Computed values

- BaThTe₃ (barium thorium telluride) (space group Pnma, No. 62): r2SCANh volume of the conventional unit cell (Z = 4) 780.4 Å³, volume per atom 39.02 Å³